First-principles data

r2SCAN+rVV10 predicts that KPdGe [C2/m] has a unit cell volume of 300.2 Å³ and a number of formula units Z of 4.
r2SCAN+rVV10 predicts that C10H22Cl4Se2Sn [C2/c] has a unit cell volume of 1752 Å³ and a number of formula units Z of 4.
r2SCAN+rVV10 gives GaSe [P-3m1] a unit cell volume (Z = 2) of 98.48 Å³ and a volume per atom of 24.62 Å³.
DFT (r2SCAN) gives Ba2BN2F [Pnma] a unit cell volume (24 atoms) of 468.5 Å³ and a volume per atom of 19.52 Å³.
DFT (LDA) predicts that AuCu3-type In3Y [Pm-3m] has a unit cell volume (Z = 1) of 91.97 Å³.
r2SCAN+rVV10 predicts that Ca8Mn15CoSb16 [Cm] has a unit cell volume (80 atoms) of 2058 Å³.
PET-OMat-S (machine-learned potential) predicts that AlIr6Zn5 [Immm] has a unit cell volume of 334.7 Å³, a number of atoms in the cell of 24 and a volume per atom of 13.95 Å³.
r2SCAN+rVV10 predicts that BiN9 [P-1] has a unit cell volume of 268.8 Å³ and a number of formula units Z of 2.
DFT (r2SCAN) gives Ti2Pr2O3Se2 [I4/mmm] a unit cell volume (Z = 2) of 313.2 Å³ and a volume per atom of 17.40 Å³.
hybrid DFT (HSE06) predicts that CuAuAl2S4 [I-4] has a unit cell volume (Z = 2) of 316.2 Å³.
MACE-MPA-0 (machine-learned potential) gives FePd6Au [P4/mmm] a unit cell volume (Z = 1) of 123.3 Å³ and a volume per atom of 15.41 Å³.
DFT (LDA) gives TlSe-type In0.5Ga0.5Se a unit cell volume (16 atoms) of 381.0 Å³.
MACE-MPA-0 (machine-learned potential) gives ZnLi2Ge [F-43m] a unit cell volume of 233.0 Å³ and a number of atoms in the cell of 16.
r2SCAN+rVV10 predicts that CuSr2O2Cl2 [I4/mmm] has a unit cell volume (14 atoms) of 242.5 Å³ and a volume per atom of 17.32 Å³.
MACE-MPA-0 (machine-learned potential) predicts that CsRb2MnO4 [I-42m] has a unit cell volume (16 atoms) of 353.7 Å³ and a volume per atom of 22.11 Å³.
DFT (r2SCAN) predicts that InZn8Y3 [R3m] has a unit cell volume (hexagonal axes) of 668.2 Å³, a number of formula units Z of 3 and a volume per atom of 18.56 Å³.
DFT (PBEsol) predicts that FrHO [Cmc21] has a unit cell volume (Z = 4) of 222.9 Å³.
DFT (r2SCAN) predicts that zinc-blende ZnS [F-43m] has a unit cell volume of 156.3 Å³, a number of formula units Z of 4 and a volume per atom of 19.54 Å³.
DFT (r2SCAN) predicts that Li7Sr4CuSi4O16 [P2] has a unit cell volume of 358.7 Å³, a number of atoms in the cell of 32 and a volume per atom of 11.21 Å³.
DFT (PBEsol) gives BaPb2SrO4 [Cmmm] a unit cell volume of 287.1 Å³ and a number of formula units Z of 2.
DFT (r2SCAN) predicts that La2Co2Al [Immm] has a unit cell volume of 206.0 Å³ and a number of formula units Z of 2.
r2SCAN+rVV10 predicts that AuIn15Ga16Sb32 [I-4m2] has a unit cell volume (Z = 2) of 4005 Å³.
PET-OMAD-S (machine-learned potential) gives GaIn2Sb3 [I-4m2] a unit cell volume of 390.1 Å³ and a number of atoms in the cell of 12.
SCAN gives defect chalcopyrite Ga2ZnSe4 [I-4] a unit cell volume of 336.3 Å³ and a number of formula units Z of 2.